DFT results

According to r2SCAN meta-GGA, LaAgOSe in P4/nmm (at 300 K) has a median group speed of heat-carrying modes in the direction of best heat conduction of 1.8 km s⁻¹ and a median τ of heat-carrying phonons along the κ_max direction of 1.1 ps.
According to r2SCAN+rVV10, AgBiO2 in P21/m has a bulk modulus B of 53 GPa.
According to MS-PBEl, a neutral Ru-on-P antisite (9-fold site) in YRu6P4 in P-6m2 (33-atom cell) (remark: doubtful: the average over energy may be far from the value at the Fermi level itself, and can even change the other way) has a density of electronic states g(E) within roughly 0.4 eV on either side of the Fermi level of 0.394 states/eV per atom.
At the WC level, the As_O defect in α-lithia (1 of 16 replaced) shows a total magnetization of the cell of 1 μB and a highest spin moment of any atom of 0.257 μB.
According to r2SCAN+rVV10, InF3 (10-14) deposited on cubic CdSe (110) has an interfacial work of separation of 0.83 J/m², a closest atomic contact across the interface of 2.25 Å and a dipole potential step across the interface of 1.04 eV.
According to r2SCAN meta-GGA, Ba2Rh3PtSn4 in P-4m2, #115 has a heat of formation of -0.67 eV per atom.
According to r2SCAN+rVV10, magnesium telluride in R3m, #160 has a m_e* of 0.20 m_e.
According to TASK, Sr2Hf2ZrO8 in C2/m, #12 has a m_e* of 1.19 m_e.
At the DFT-LDA level, TiHfZn4 in F-43m, #216 (at the lattice parameters of TiNbZn4) shows a density of electronic states g(E) within roughly 0.2 eV on either side of the Fermi level of 0.937 states/eV per atom and a spin polarisation near the Fermi level of -29.13 %.
At the r2SCAN meta-GGA level, W3O8 in Pbam, #55 shows a minimum plasma frequency over polarization directions of 0.83 eV, an ω_p,mid/ω_p,max (principal values) of 0.28, an integrated solar absorptance A_sol of an optically flat surface of 48 %, a T_vis (daylight, 200 nm thick film) of 2 %, a −Re(ε)/Im(ε) at a wavelength of 555 nm of 1.49 and a R at 555 nm of 46 %.
At the r2SCAN+U+rVV10 level, Cs3CoI5 in Pnma, #62 shows a m_e* of 43.00 m_e.
According to r2SCAN+rVV10, CsSnSe2S in P-1, #2 has a Cs root mean square displacement (1D RMSD) at 298 K of 0.175 Å, a Sn root mean square displacement (1D RMSD) at 298 K of 0.132 Å, a Se root mean square displacement (1D RMSD) at 298 K of 0.150 Å and a S root mean square displacement (1D RMSD) at 298 K of 0.149 Å.